TiMo₈ (I4/mmm, no. 139) by DFT-r2SCAN → Fermi-level density of states 0.49 per eV per atom
Ca₂Pd₆Sb (C2/m, no. 12) by DFT-r2SCAN → Fermi-level density of states 0.45 per eV per atom
Y₂ZnSe (Cmcm, no. 63) by DFT-r2SCAN → Fermi-level density of states 0.64 per eV per atom
CoNi₂Cu (R3̄m, no. 166) by DFT-r2SCAN → Fermi-level density of states 0.83 per eV per atom
Er₂FeGa₈ (P4/mmm, no. 123) by DFT-r2SCAN → Fermi-level density of states 0.32 per eV per atom
NiPt2Au (P4/mmm) by DFT-r2SCAN → Fermi-level density of states 0.61 per eV per atom
LaCu₂InSi (P4/nmm, no. 129) by DFT-r2SCAN → Fermi-level density of states 0.38 per eV per atom
Y₂Ni₂GaAl (Pm, no. 6) by DFT-r2SCAN → Fermi-level density of states 0.77 per eV per atom
NiRuAl₂ (Fm3̄m, no. 225) by DFT-r2SCAN → Fermi-level density of states 0.40 per eV per atom
Sc₁₄HfNb (Amm2, no. 38) by DFT-r2SCAN → Fermi-level density of states 1.02 per eV per atom
Fr₃Sn₂Br₉ (P3̄m1, no. 164) by r²SCAN+rVV10 → Fermi-level density of states 0.025 per eV per atom
Tm5Ru2 (C2/c) by DFT-r2SCAN → Fermi-level density of states 0.68 per eV per atom